DFT results

WSeTe on In2Se3-oct by r2SCAN+rVV10 with HSE06 band edges (remark: unreliable, as it has next to no gap; this method failed a lab check: barrier for holes) → E_v(In2Se3-oct) - E_v(WSeTe) -1.588 eV
As1 Pd1 Sr1 [P-6m2, no. 187] by r2SCAN meta-GGA → resistivity–mean free path product along the worst axis 575 ×10⁻¹⁶ Ω m²
Ca1 O8 Sc4 Sr1 [F-43m, no. 216], biaxially strained by +2.25% in the (110) plane by HSE06+BSE → binding energy of the lowest zero-momentum exciton 0.737 eV, BSE refractive index at 589 nm 2.043
Rb2InBiBr6 [R3] by DFT-LDA → V/N 36.7 Å³ per atom
Br6 Cd2 Pb1 [C2/m, no. 12] by r2SCAN+rVV10 → electron mass parallel to the b-axis 0.39 m_e, electron effective mass m_e* at 4° from c 0.55 m_e, electron effective mass at 4° from the normal to the bc plane 0.82 m_e
FeIrSe3 [Cmc21], on the lattice of FeCoSe3 by r2SCAN meta-GGA → density of states within about 0.2 eV of the Fermi energy 0.318 states/eV per atom
Bi3 O32 V16 [P1, no. 1] by r2SCAN+U → stiffness coefficient c24 11.5 GPa, stiffness coefficient c25 0.7 GPa, stiffness coefficient c26 4.3 GPa, stiffness coefficient c34 18.3 GPa, stiffness coefficient c35 -8.0 GPa, stiffness coefficient c36 6.9 GPa
Sn2O3 (tin sesquioxide) [P21/c, no. 14], biaxially strained by -1.5% in the (001) plane by PET-OMAD-S (machine-learned potential) → E_strain 3.657 meV/atom, mean in-plane normal stress in the tension-positive convention -2.873 GPa
Cl2 H8 N4 Zn1 [C2/m, no. 12] by HSE06 hybrid DFT → theoretical E_g (direct) 6.56 eV, theoretical band-gap energy (incl. SOC) 6.38 eV
K2LiAlH6 [R-3m] by r2SCAN meta-GGA → theoretical band gap 3.26 eV
Au3 Cu1 Sn3 [R-3, no. 148] by r2SCAN+SOC → ΔE_f -0.02 eV/atom
AgCuBr4 [C2/c] by r2SCAN+rVV10 shifted to the HSE06 gap → n(589 nm) at 6° from the a axis 0.80, refractive index n for 589 nm light polarised nearly perpendicular to (010) 1.58, refractive index at 589 nm for light polarized nearly perpendicular to the ab plane 1.85
Bi2 Se3 Te1 Y6 [C2/m, no. 12] by HSE06 hybrid DFT → theoretical band-gap energy (incl. SOC) 0.00 eV
Co2FePd [P4/nmm] by r2SCAN meta-GGA → density of states within about 0.2 eV of the Fermi energy 0.660 states/eV per atom, spin polarisation near the Fermi level -62.81 %, maximum atom-resolved spin moment 3.002 μ_B, local orbital moment on the most magnetic species 0.050 μ_B
Bi2 O1 Se2 [C2/m, no. 12], temperature: 600, bands: hse06, carriers: electrons, doping: 19 by strained cells' stresses (r2SCAN+rVV10) → longitudinal elastic constant supplied to AMSET 52 GPa
Cs1 Nb1 S2 [P-6m2, no. 187] by DFT-LDA → ΔE_f -1.35 eV/atom
3R-cuprous aluminate, +2% strain along the [0001] axis, no transverse cell relaxation by PET-MAD-S 1.6 (machine-learned potential) → E_strain 6.886 meV/atom, uniaxial stress σ (positive in tension) 10.85 GPa
Al1 Pt5 Si1(113) [P4/mmm, no. 123] by r2SCAN meta-GGA → electron work function 5.23 eV
AuRhS2 [R-3m], at 600 K by r2SCAN meta-GGA → frequency at 50% cumulative lattice thermal conductivity 80 cm^-1, frequency at 90% cumulative lattice thermal conductivity 177 cm^-1
amorphous Ge18Ga14Se68 by r2SCAN+rVV10 (remark: a learned potential made the glass; this method failed its lab check; its conductivities tend to be low) → thermal conductivity (Allen-Feldman, 600 K) 0.159 W/mK
LiInP2O7 (lithium indium diphosphate) [P21, no. 4], (001)-oriented surface, half a layer of O termination above PO, half a layer of O and O, from the bulk band edges by HSE06 hybrid DFT → surface electron affinity 5.12 eV
MgMoMn2B4 [Pmmm] by OFR2 → ΔE_f -0.31 eV/atom
I2 K2 O1 Rb2 [I4/mmm, no. 139] by r2SCAN+rVV10 → electron effective mass 0.36 m_e
HfI4 [C2/c], Ho on Hf's site by HSE06 hybrid DFT (remark: further charges may be stable; 4f levels left out) → charge-state transition level (+/0) referenced to the VBM 0.27 eV, charge-state transition level (+/0) under the CBM 2.59 eV, charge-state transition level (0/-) referenced to the VBM 0.69 eV, charge-state transition level (0/-) under the CBM 2.17 eV